compound & space group & system & theory & remark & result & experimental value \\
\hline
chalcopyrite silver gallium sulfide & - & - & B3LYP & - & lattice constant a 5.863 Å; lattice constant c 10.644 Å & a = 5.755, c = 10.28 Å (chalcopyrite, 298 K) \\
SbSeI (antimony selenoiodide) & Pnma & - & r2SCAN + spin-orbit coupling & The undoped crystal's own electrons and holes change the coefficient by 10 μV/K or more up to 10¹⁸ per cm³ at 900 K, and the second set's often at heavier doping and lower temperature too. Those values hang on the gap, and on giving electrons and holes the same relaxation time. r2SCAN usually makes a gap too narrow. HSE06 gives these bands a gap of 1.81 eV & undoped conductivity over relaxation time (900 K) 0.0021 ×10¹⁸ per Ω m s & - \\
Be$_2$TeSe & I$\bar{4}$2d & aluminum dopant on a beryllium site (AlBe), at the chemical potential limit most favorable to the defect & r2SCAN with HSE06 band edges & - & formation energy with Fermi level at valence band top (charge +1) -0.88 eV; formation energy with Fermi level at valence band top (charge -1) 4.67 eV & - \\
Pb$_2$Ta & Fddd & uniaxially strained by +1% along [010] & OFR2 & - & density of states within about 0.4 eV of the Fermi level 0.550 states/eV per atom & - \\
Al$_7$GaO$_{12}$ & R$\bar{3}$ & p-type conduction & r2SCAN + spin-orbit coupling & - & highest power factor over relaxation time (300 K) 13 ×10¹⁰ W/(m K² s); highest power factor over relaxation time (600 K) 15 ×10¹⁰ W/(m K² s); highest power factor over relaxation time (900 K) 16 ×10¹⁰ W/(m K² s) & - \\
R-3m CdCl2(0001) on P-3m1 La2O3(0001), fit 3 & - & - & r2SCAN+rVV10 with HSE06 band edges & - & valence offset (film less substrate) -2.46 eV; conduction offset (film less substrate) -2.87 eV & - \\
CrSbS2 & R-3m & 121Sb Mössbauer spectrum & r2SCAN meta-GGA & - & isomer shift against InSb (Sb) -5.49 mm/s; quadrupole coupling (Sb) -11.91 mm/s; field gradient Vzz (Sb) 27.2 ×10²¹ V/m²; field gradient's asymmetry (Sb) 0.00 & - \\
SnPdHo & Pnma & - & r2SCAN meta-GGA & - & plasma frequency 3.85 eV; rms Fermi velocity 5.46 ×10⁵ m/s; resistivity times mean free path 19.0 ×10⁻¹⁶ Ω m²; lowest plasma frequency 3.51 eV; highest plasma frequency 4.34 eV; resistivity times mean free path along best axis 14.7 ×10⁻¹⁶ Ω m² & - \\